We ran PBEsol, with the gap widened to HSE06's on scheelite-type calcium selenate and found that its ion-clamped dielectric constant (Eg increased to the HSE06 value) is 3.0 and its static dielectric constant ε0 with a scissor correction to the HSE06 gap is 10.4.
We ran PBEsol, with the gap widened to HSE06's on ordered ZnTe₀.₅Se₀.₅ (space group I-42d) and found that its ion-clamped dielectric constant (Eg increased to the HSE06 value) is 6.9 and its static dielectric constant ε0 with a scissor correction to the HSE06 gap is 10.1.
We ran PBEsol, with the gap widened to HSE06's on defect chalcopyrite Al₂CdTe₄ (space group I-4) and found that its ion-clamped dielectric constant (Eg increased to the HSE06 value) is 7.2 and its static dielectric constant ε0 with a scissor correction to the HSE06 gap is 9.7.
We ran PBEsol, with the gap widened to HSE06's on BeSiP₂ (space group I-42d) and found that its ion-clamped dielectric constant (Eg increased to the HSE06 value) is 8.5 and its static dielectric constant ε0 with a scissor correction to the HSE06 gap is 9.6.